First-principles data

Crystal  Space group  Method  Result
La4Pt2Cu3Ag3  Fmm2  r2SCAN  unit-cell volume (Z = 4) 1095 Å³; volume per atom 22.82 Å³
TaIrZn  Cmcm  r2SCAN  unit-cell volume (12 atoms) 188.0 Å³